Calculated properties

Within MACE-MPA-0 (machine-learned potential), NiCu2In (space group F-43m) is found to have a lowest q = 0 optical phonon frequency ν_opt (minus sign if imaginary) of 132.2 cm-1.